Computed values

Task: estimate the r²SCAN result for orthorhombic Sn2CuLa in Cmcm.
Answer: perceptual lightness L* 78, a* 0.00, CIELAB b* 3 and chroma C* 3

Task: estimate the r2SCAN with HSE06 band edges result for aluminum replacing titanium in cubic TiSr6O8 in Fm-3m (remark: further charges may be stable).
Answer: (0/−1) CTL above the VBM 1.33 eV and (0/−1) CTL below the CBM 3.41 eV